Calculated properties

compound & symmetry & method & remark & result & experiment \\
\hline
monoclinic sodium lanthanum actinium sulfide (Na$_{3}$LaAc$_{2}$S$_{6}$) & C2/m, No. 12 & r2SCAN+rVV10 & - & energy above the hull (EAH) 7 meV atom⁻¹; cohesive energy 4.92 eV/atom; calculated density 4.49 g/cc; E$_{form}$ (SOC) -2.110 eV/atom & - \\
monoclinic CuO$_{7}$P$_{2}$Pd & C2/c, No. 15 & r2SCAN+U & - & energy above the hull (EAH) 0.0 meV atom⁻¹; calculated density 4.26 g/cc & - \\
hexagonal cesium iridium hydride (Cs$_{3}$Ir$_{2}$H$_{9}$) & P6$_{3}$/mmc, No. 194 & r²SCAN & - & energy above the hull (EAH) 0.0 meV atom⁻¹; cohesive energy 3.06 eV/atom; calculated density 4.98 g/cc; E$_{form}$ (SOC) -0.394 eV/atom & - \\
TbScGe2O7 & C2 & r²SCAN & 4f levels left out & energy above the hull (EAH) 5 meV atom⁻¹; calculated density 5.30 g/cc & - \\
rhombohedral thallium ruthenium fluoride (TlRuF$_{6}$) & R$\bar{3}$m, No. 166 & r²SCAN & - & energy above the hull (EAH) 0.0 meV atom⁻¹; cohesive energy 3.79 eV/atom; calculated density 5.41 g/cc; E$_{form}$ (SOC) -2.055 eV/atom & - \\
orthorhombic YAlO$_{3}$ (yttrium monoaluminate) & Imma, No. 74 & r²SCAN & - & energy above the hull (EAH) 25 meV atom⁻¹; cohesive energy 6.86 eV/atom; calculated density 5.38 g/cc & YAlO3 (orthorhombic, Pnma): density 5.35 g/cm³ (single crystal, undoped) \\
orthorhombic ordered K$_{0.5}$Li$_{0.5}$YO$_{2}$ & Cmcm, No. 63 & r²SCAN & - & energy above the hull (EAH) 3 meV atom⁻¹; cohesive energy 5.85 eV/atom; calculated density 4.22 g/cc & - \\
triclinic C$_{8}$H$_{6}$Cl$_{2}$O$_{2}$ & P$\bar{1}$, No. 2 & r2SCAN+rVV10 & - & energy above the hull (EAH) 268 meV atom⁻¹; cohesive energy 4.94 eV/atom; calculated density 1.74 g/cc & - \\
orthorhombic calcium magnesium tin oxide (CaMgSnO$_{4}$) & Imma, No. 74 & r²SCAN & - & energy above the hull (EAH) 68 meV atom⁻¹; cohesive energy 5.20 eV/atom; calculated density 4.48 g/cc; E$_{form}$ (SOC) -2.564 eV/atom & - \\
C16H14CoN8 & P21/c & r2SCAN+rVV10 & - & energy above the hull (EAH) 227 meV atom⁻¹; cohesive energy 5.07 eV/atom; calculated density 1.53 g/cc & - \\
Rb2LiCoBr6 & P-3m1 & r2SCAN+U+rVV10 & - & energy above the hull (EAH) 66 meV atom⁻¹; calculated density 4.13 g/cc & - \\
RaY2Si2O7F2 & P-1 & r²SCAN & - & energy above the hull (EAH) 0.0 meV atom⁻¹; cohesive energy 6.54 eV/atom; calculated density 5.28 g/cc; E$_{form}$ (SOC) -3.637 eV/atom & - \\
cobaltite (cobalt arsenide sulfide) & - & r²SCAN & - & energy above the hull (EAH) 6 meV atom⁻¹; cohesive energy 3.99 eV/atom; calculated density 6.41 g/cc & density 6.3 g/cm³ (cobaltite, given as specific gravity) \\
LiCa2IO6 & P21/c & r²SCAN & - & energy above the hull (EAH) 0.0 meV atom⁻¹; cohesive energy 4.42 eV/atom; calculated density 4.39 g/cc; E$_{form}$ (SOC) -2.008 eV/atom & - \\
hexagonal Na$_{3}$As (trisodium arsenide) & P6$_{3}$/mmc, No. 194 & r²SCAN & - & energy above the hull (EAH) 0.0 meV atom⁻¹; cohesive energy 2.08 eV/atom; calculated density 2.42 g/cc & density 2.36 g/cm³ \\
triclinic CdCs$_{4}$Ge$_{2}$O$_{7}$ & P$\bar{1}$, No. 2 & r²SCAN & - & energy above the hull (EAH) 43 meV atom⁻¹; cohesive energy 4.00 eV/atom; calculated density 4.66 g/cc & - \\
monoclinic Ni$_{2}$V$_{2}$O$_{7}$ (nickel(II) pyrovanadate) & C2/m, No. 12 & r2SCAN+U & - & energy above the hull (EAH) 51 meV atom⁻¹; calculated density 4.24 g/cc & - \\
tetragonal rubidium gold oxide (Rb$_{4}$Au$_{2}$O) & I4/mmm, No. 139 & r²SCAN & - & energy above the hull (EAH) 24 meV atom⁻¹; cohesive energy 2.43 eV/atom; calculated density 4.82 g/cc; E$_{form}$ (SOC) -0.583 eV/atom & - \\
rhombohedral sodium cerium bromide (Na$_{3}$CeBr$_{6}$) & R3, No. 146 & r2SCAN+U & - & energy above the hull (EAH) 16 meV atom⁻¹; calculated density 3.55 g/cc & - \\
strontium vanadate fluorapatite (Sr$_{5}$V$_{3}$O$_{12}$F) & - & r²SCAN & - & energy above the hull (EAH) 0.0 meV atom⁻¹; cohesive energy 5.99 eV/atom; calculated density 4.13 g/cc & - \\
CsUTe2 & P63/mmc & r2SCAN+rVV10 & - & energy above the hull (EAH) 0.0 meV atom⁻¹; cohesive energy 4.21 eV/atom; calculated density 6.29 g/cc & - \\
monoclinic lithium titanium vanadium oxide (LiTiVO$_{5}$) & C2/c, No. 15 & r²SCAN & - & energy above the hull (EAH) 43 meV atom⁻¹; cohesive energy 5.93 eV/atom; calculated density 3.32 g/cc & - \\
monoclinic cesium strontium manganese chloride (CsSrMnCl$_{6}$) & C2, No. 5 & r2SCAN+U+rVV10 & - & energy above the hull (EAH) 105 meV atom⁻¹; calculated density 2.66 g/cc & - \\
monoclinic Br$_{4}$I$_{2}$TcTl$_{2}$ & C2/m, No. 12 & r2SCAN+rVV10 & - & energy above the hull (EAH) 0.0 meV atom⁻¹; cohesive energy 2.95 eV/atom; calculated density 6.22 g/cc; E$_{form}$ (SOC) -0.658 eV/atom & - \\
monoclinic potassium sodium tin fluoride (KNa$_{2}$SnF$_{8}$) & P2/m, No. 10 & r²SCAN & - & energy above the hull (EAH) 21 meV atom⁻¹; cohesive energy 3.81 eV/atom; calculated density 3.15 g/cc; E$_{form}$ (SOC) -2.700 eV/atom & - \\
tetragonal AcBi$_{2}$BrO$_{4}$ & P4/mmm, No. 123 & r²SCAN & - & energy above the hull (EAH) 0.0 meV atom⁻¹; cohesive energy 4.68 eV/atom; calculated density 8.50 g/cc; E$_{form}$ (SOC) -1.973 eV/atom & - \\
monoclinic Br$_{4}$KSb & C2/c, No. 15 & r2SCAN+rVV10 & - & energy above the hull (EAH) 47 meV atom⁻¹; cohesive energy 2.69 eV/atom; calculated density 3.55 g/cc; E$_{form}$ (SOC) -1.076 eV/atom & - \\
orthorhombic CuOSY & Pmmn, No. 59 & r²SCAN & - & energy above the hull (EAH) 71 meV atom⁻¹; cohesive energy 5.66 eV/atom; calculated density 4.86 g/cc & - \\
hexagonal ordered Cs$_{2.5}$Li$_{0.5}$Bi & P6$_{3}$/mmc, No. 194 & r2SCAN+rVV10 & - & energy above the hull (EAH) 27 meV atom⁻¹; cohesive energy 1.86 eV/atom; calculated density 4.36 g/cc; E$_{form}$ (SOC) -0.529 eV/atom & - \\
triclinic barium cobalt niobium oxide (BaCoNb$_{2}$O$_{8}$) & P$\bar{1}$, No. 2 & r2SCAN+U & - & energy above the hull (EAH) 147 meV atom⁻¹; calculated density 4.82 g/cc & - \\
monoclinic ordered RbHg$_{0.5}$Cd$_{0.5}$Br$_{3}$ & C2/m, No. 12 & r2SCAN+rVV10 & - & energy above the hull (EAH) 36 meV atom⁻¹; cohesive energy 2.54 eV/atom; calculated density 4.92 g/cc; E$_{form}$ (SOC) -1.268 eV/atom & - \\
Dion–Jacobson perovskite Nb$_{3}$O$_{10}$RbSr$_{2}$ & - & r²SCAN & - & energy above the hull (EAH) 0.0 meV atom⁻¹; cohesive energy 6.31 eV/atom; calculated density 4.93 g/cc & - \\